Computed values

L12 Rh₃Sc / linear response in r2SCAN / electron-phonon coupling λ in r2SCAN 0.44